| compound | space group | method | remark | highest Γ-point phonon frequency [cm⁻¹] |
|---|---|---|---|---|
| LuTaN2O | Ima2, #46 | r2SCAN | without LO-TO splitting | 927 |